crystal & space group & functional & result \\
\hline
RhIrSe3 & P21/c & r2SCAN+rVV10 & cell volume V 740.4 Å³; number of atoms in the cell 40 \\
stannite Cu$_2$CdSnSe$_4$ & - & DFT-PBEsol & cell volume V (Z = 2) 384.8 Å³; volume per atom 24.05 Å³ \\
Hf$_2$Nb$_2$C$_3$ & C2/m & PET-MAD-S 1.6 (machine-learned potential) & cell volume V (Z = 2) 186.8 Å³ \\
BaCaSnBi & Pmmm & rev-vdW-DF2 & cell volume V 139.6 Å³; number of formula units Z 1 \\
KCdAu$_3$(CN)$_6$ & P312 & r2SCANh & cell volume V 337.6 Å³; number of formula units Z 1; volume per atom 19.86 Å³ \\
MnO & R-3m & LDA+U & cell volume V (hexagonal axes) 62.47 Å³; number of atoms in the cell 6; volume per atom 10.41 Å³ \\
In$_2$AlHTe$_4$ & Cm & DFT (r2SCAN) & cell volume V (Z = 2) 556.6 Å³; volume per atom 34.79 Å³ \\
melilite-type Ca$_2$CoSi$_2$O$_7$ & - & DFT (r2SCAN) & cell volume V (Z = 2) 305.5 Å³ \\
ScPdZn11 & C2/m & DFT (r2SCAN) & cell volume V (Z = 2) 385.8 Å³ \\
CaPbTeS & P4/mmm & revTPSS & cell volume V 118.4 Å³; number of atoms in the cell 4 \\
Ga$_4$Fe$_4$N & I4/mmm & SevenNet-0 (machine-learned potential) & cell volume V (Z = 2) 222.4 Å³ \\
PbSrTi$_2$O$_6$ & P4/mmm & DFT-PBE & cell volume V 123.7 Å³; number of formula units Z 1 \\